With DFT-HSE06, we obtain for a (011̄2)-oriented 3R-AgScO₂ surface (outermost layer O, subsurface AgSc, from the bulk band edges) an E_vac − E_VBM of 6.1 eV. With DFT-r2SCAN, we obtain for Pd₂Cu₅Ag₂ (C2/m) a zz component of the Pd electric-field-gradient tensor in its principal axis system of -0.61 ×10²¹ V/m², an asymmetry parameter of the electric field gradient at Pd of 0.33, a Pd quadrupolar coupling constant C_Q (absolute value) of 9.73 MHz, a highest zero-field quadrupole resonance frequency of the Pd nuclei of 2.86 MHz, a zz component of the Ag electric-field-gradient tensor in its principal axis system of -1.35 ×10²¹ V/m² and an asymmetry parameter of the electric field gradient at Ag of 0.83. Calculations on a vanadium self-interstitial in Bi₄V₂O₁₁ (P1̄) (under the most favorable growth conditions for the defect) with r2SCAN with HSE06 band edges (remark: further charges may be stable) yield a ΔE_f(q = +5) with the Fermi energy at the VBM of -6.58 eV, a ΔE_f(q = +4) with the Fermi energy at the VBM of -4.42 eV, a ΔE_f(q = +3) with the Fermi energy at the VBM of -2.14 eV and a ΔE_f(q = +1) with the Fermi energy at the VBM of 2.35 eV. Calculations on Sr₂Rh₂Pd (Immm) with DFT (LDA) yield a computed bandgap of 0.0 eV. Calculations on CaLu₂O₄ (Cmcm) (T/K = 300) with DFT-r2SCAN yield a cubic anharmonicity of the forces at classical thermal amplitudes as a percentage of the harmonic term of 15, a 4ph percentage of the scattering rate of heat-carrying modes of 11 and a coherence contribution to lattice thermal conductivity in percent of 5. Calculations on Tl2HfI4Br2 (C2/m) with r2SCAN+rVV10 yield an E_above_hull of 13 meV atom⁻¹, a cohesive energy of the solid of 3.30 eV per atom, a density ρ of 6.36 g/cm³ and a formation energy with SOC of -1.013 eV per atom. With DFT-r2SCAN, we obtain for La2PtCu5 (Cmcm) an intraband plasma frequency of 3.45 eV, a root-mean-square Fermi velocity of 4.09 ×10⁵ m/s, a ρ_0 × λ of 18.1 ×10⁻¹⁶ Ω m², a smallest principal plasma frequency of 2.34 eV, a ħω_p (max) of 3.95 eV and a product of resistivity and electron mean free path along the most favourable axis of 14.5 ×10⁻¹⁶ Ω m². With HSE06 + spin-orbit coupling, we obtain for conduction-band electrons in Sr₄Zn₃F₁₄ (P6̄2m) a Seebeck coefficient (1e+18 cm⁻³ doping, 900 K) of -562 uV/K, a Seebeck coefficient (1e+19 cm⁻³ doping, 900 K) of -364 uV/K and a Seebeck coefficient (1e+20 cm⁻³ doping, 900 K) of -178 uV/K. With r2SCAN+rVV10 with HSE06 band edges, we obtain for P on the Se site in AgAuTeSe₃ (P2₁/m) (at (0.4, 0.25, 0.35), Wyckoff 2e, for the growth condition that minimizes the defect's E_f) a defect formation enthalpy with the Fermi energy at midgap of 1.19 eV. With r2SCAN+U, we obtain for Cs₂RbTiF₆ (P1̄) an E_above_hull of 0.0 meV atom⁻¹ and a density ρ of 4.24 g/cm³. Calculations on Ca₈In₂Sn (C2/m) with DFT-r2SCAN yield a ρλ along the worst axis of 68.4 ×10⁻¹⁶ Ω m² and a charge-current spin polarization P_j of 26 %. Calculations on silver(I) hexafluoroarsenate (P3̄1c) with DFT-r2SCAN yield a hole eff. mass (c direction) of 12 m_e. With DFT-HSE06, we obtain for CaEu2(BO3)2 (C2/m) a computed bandgap of 2.1 eV. With DFT-r2SCAN, we obtain for YHfTiIr₂ (I4̄m2) a bulk modulus B of 151 GPa. Calculations on zinc tantalate (P321) with DFT-r2SCAN yield a max. EO coefficient r_ij of 1.49 pm/V, a largest product of the cubed refractive index and the Pockels coefficient of 17.5 pm/V and a highest n³r normalized by the relative permittivity in the field direction of 0.69 pm/V. Calculations on C₂₀H₁₈I₄N₄O₂ (P1̄) with r2SCAN+rVV10 yield an E_above_hull of 386 meV atom⁻¹, a cohesive energy of the solid of 4.70 eV per atom, a density ρ of 2.29 g/cm³ and a formation energy with SOC of 0.028 eV per atom.